formula & space group & case & functional & result \\
\hline
BaSr$_2$AlO$_4$F & I4/mcm, no. 140 & - & r2SCAN & Cv (T = 50 K) 36.9 J/(mol K); Cv (T = 100 K) 96.3 J/(mol K); Cv (T = 200 K) 157.5 J/(mol K); Cv (T = 298 K) 184.5 J/(mol K); Cv (T = 600 K) 212.4 J/(mol K); Cv (T = 1000 K) 219.6 J/(mol K) \\
ZrTaVSi$_6$ & P2, no. 3 & - & PBEsol+DMFT & γ 6.048 mJ/(mol K²) \\
ZrPdSb & Pnma, no. 62 & - & r2SCAN & formation energy relative to the convex hull 29 meV per atom; E$_{coh}$ 4.92 eV atom⁻¹; D(E$_F$) 0.41 per eV per atom; bare Sommerfeld coefficient 2.88 mJ/(mol K²); density ρ 8.97 g/cm^3; formation energy with SOC -0.799 eV atom⁻¹ \\
VSnS3Se & Ima2 & +2% biaxial strain in the (001) plane, other dimensions held & PBEsol+DMFT & γ 25.620 mJ/(mol K²) \\